DFT results

NbZrC2 (No. 12) | r2SCAN meta-GGA | density: 7.15 g/cm³ | energy above competing phases: 13 meV/atom | cohesive energy: 7.66 eV/atom | states at Fermi level: 0.28 per eV per atom
lanthanum orthoantimonate (No. 14), fluorine incorporated on the oxygen sublattice (F_{O}), site 4e at 0.09 0.12 0.33 | r2SCAN with HSE06 band edges | emission width at 300 K (hole capture at charge -1): 0.73 eV
Zn2Be3S5 (No. 160) | r2SCAN+D3(BJ)-ATM | hole mass (harmonic mean over directions): 0.587 m_e
Al5Mo (No. 182) | r2SCAN with spin–orbit coupling (remark: The undoped crystal's own electrons and holes change the coefficient by 10 μV/K or more up to 10²¹ per cm³ at 300 K, up to 10²¹ at 600 K and up to 10²¹ at 900 K, and the second set's often at heavier doping and lower temperature too. Those values, of which some even have their sign reversed, hang on the overlap, and on giving electrons and holes the same relaxation time. HSE06 gives these bands no gap) | undoped Seebeck coefficient (a, 300 K): 2 μV/K | undoped Seebeck coefficient (a, 600 K): 3 μV/K | undoped Seebeck coefficient (a, 900 K): 4 μV/K | undoped Seebeck coefficient (c, 600 K): -11 μV/K | undoped Seebeck coefficient (c, 900 K): -15 μV/K